Q: What does DFT (LDA) give for ordered Sb2S1.5SeTe0.5 (space group P3m1)?
A: The unit cell volume is 254.5 Å³ and the number of atoms in the cell is 10.

Q: What does PBE0 give for Zn4TiSnO8 (space group Pmc21)?
A: The unit cell volume (Z = 2) is 314.7 Å³.

Q: What does DFT-PBEsol give for ordered Sn0.5Ge0.5Se (space group R-3m)?
A: The unit cell volume (hexagonal axes) is 571.1 Å³ and the number of atoms in the cell is 24.

Task: estimate the HSE12s result for SrIrGe2 (space group R-3m).
Answer: unit cell volume (hexagonal axes) 253.5 Å³ and number of atoms in the cell 12

Q: What does r2SCAN+rVV10 give for RbFe2S3 (space group Cmcm)?
A: The unit cell volume (Z = 4) is 554.2 Å³ and the volume per atom is 23.09 Å³.

Q: What does GFN1-xTB (tight binding) give for AlGa3PAs3 (space group Pm)?
A: The unit cell volume is 184.2 Å³ and the number of formula units Z is 1.

Q: What does revPBE give for Ba3ThSe7 (space group Imm2)?
A: The unit cell volume is 733.5 Å³ and the number of formula units Z is 2.

Q: What does GFN1-xTB (tight binding) give for Ti4CN3 (space group C2/m)?
A: The unit cell volume (Z = 2) is 150.0 Å³.

Q: What does DFT-r2SCAN give for gallium arsenate (space group C2221)?
A: The unit cell volume (24 atoms) is 355.7 Å³ and the volume per atom is 14.82 Å³.

Q: What does PET-OMAD-S (machine-learned potential) give for Ta2Nb3P5 (space group Amm2)?
A: The unit cell volume is 310.0 Å³ and the number of formula units Z is 2.

Q: What does DFT-PBEsol give for HgSb2S4 (space group C2/m)?
A: The unit cell volume (Z = 4) is 677.3 Å³ and the volume per atom is 24.19 Å³.

Task: estimate the EAM (force field) result for Ti8CoNi3 (space group C2/m).
Answer: unit cell volume 368.9 Å³, number of formula units Z 2 and volume per atom 15.37 Å³

Q: What does DFT-PBEsol give for GaBi (space group P63/mmc)?
A: The unit cell volume is 102.3 Å³, the number of atoms in the cell is 4 and the volume per atom is 25.57 Å³.

Q: What does HISS give for SrHfCoAs2 (space group I-4m2)?
A: The unit cell volume (10 atoms) is 219.7 Å³ and the volume per atom is 21.97 Å³.

Q: What does r2SCAN+rVV10 give for GeS3 (space group C2)?
A: The unit cell volume is 1164 Å³ and the number of formula units Z is 12.

Task: estimate the DFT-HSE06 result for SrCaVWO6 (space group P-1).
Answer: unit cell volume (20 atoms) 241.4 Å³